DFT results

When KBaPt3AuTl2In2 (Pm) is calculated with PBEsol, the total magnetic moment is 0.00 μB/formula unit.